GGA-PBEsol predicts that MnTe (P6<sub>3</sub>/mmc) (remark: doubtful) has a unit cell volume (4 atoms) of 84.52 Å³.

SevenNet-0 (machine-learned potential) gives CdZn3Se4 (Cm) a unit cell volume of 402.4 Å³ and a number of atoms in the cell of 16.

GGA-PBEsol gives Ta<sub>5</sub>Nb (P2/m) a unit cell volume (6 atoms) of 106.0 Å³.

r²SCAN predicts that Lu<sub>3</sub>Ru<sub>2</sub>In (P4/mmm) has a unit cell volume of 122.4 Å³ and a number of formula units Z of 1.

r²SCAN+D3(BJ) predicts that In<sub>2</sub>Ga<sub>2</sub>S<sub>3</sub>Se (Cm) has a unit cell volume of 395.2 Å³ and a number of formula units Z of 2.

r²SCAN gives Sc<sub>4</sub>Zn<sub>3</sub>Al (R-3m) a unit cell volume (hexagonal axes, 24 atoms) of 448.7 Å³ and a volume per atom of 18.70 Å³.

GGA-PBE predicts that CdHgSTe (P4/mmm) has a unit cell volume of 101.4 Å³, a number of formula units Z of 1 and a volume per atom of 25.34 Å³.

r²SCAN predicts that KCdP (P-6m2) has a unit cell volume (3 atoms) of 84.65 Å³ and a volume per atom of 28.22 Å³.

HISS predicts that HgPb2I4 (C2/m) has a unit cell volume of 748.1 Å³ and a number of atoms in the cell of 14.

r²SCAN predicts that NbVSe<sub>5</sub> (P4/nmm) has a unit cell volume (14 atoms) of 399.8 Å³.

r²SCAN+rVV10 predicts that scheelite-type YAsO<sub>4</sub> (I4<sub>1</sub>/a) has a unit cell volume of 277.4 Å³ and a number of formula units Z of 4.

r²SCAN+U+rVV10 gives FePdBr<sub>7</sub> (Pc) a unit cell volume of 552.6 Å³ and a number of formula units Z of 2.

SevenNet-0+D3(BJ) (machine-learned potential) predicts that rhombohedral LiCuTa₂O₆ (No. 146) has a unit cell volume (hexagonal axes, Z = 3) of 326.3 Å³ and a volume per atom of 10.88 Å³.

HSE predicts that Ga<sub>4</sub>AlN<sub>4</sub>Sb (R3m) has a unit cell volume (hexagonal axes, 30 atoms) of 425.3 Å³.

PET-OMAD-S+D3(BJ) (machine-learned potential) gives ScInN2 (P4/mmm) a unit cell volume (4 atoms) of 46.53 Å³.

GGA-PBEsol predicts that GeScInTe<sub>4</sub> (I-4m2) has a unit cell volume (14 atoms) of 404.8 Å³.

DFT-LDA gives cristobalite-type BPO4 (I-4) a unit cell volume of 122.6 Å³, a number of formula units Z of 2 and a volume per atom of 10.22 Å³.

r²SCAN predicts that La<sub>8</sub>Pt<sub>5</sub>Au (I-4) has a unit cell volume (Z = 2) of 776.4 Å³.

r²SCAN gives Nb<sub>2</sub>Rh<sub>2</sub>BiSb (P-4m2) a unit cell volume of 122.4 Å³, a number of formula units Z of 1 and a volume per atom of 20.39 Å³.

r²SCAN predicts that CaIn<sub>2</sub>P<sub>2</sub> (P6<sub>3</sub>/mmc) has a unit cell volume (Z = 2) of 248.1 Å³ and a volume per atom of 24.81 Å³.

HSE predicts that CaAg<sub>2</sub>GeS<sub>2</sub>Se<sub>2</sub> (C2) has a unit cell volume of 387.0 Å³ and a number of atoms in the cell of 16.

r²SCAN gives Ac<sub>2</sub>SeS (R-3m) a unit cell volume (hexagonal axes) of 359.5 Å³ and a number of atoms in the cell of 12.

r²SCAN predicts that orthorhombic TmRh₄Ge₂ (No. 62) has a unit cell volume (Z = 4) of 428.1 Å³.

GGA-PBEsol gives Pb10ZnCdTe12 (C2/m) a unit cell volume of 1537 Å³ and a number of formula units Z of 2.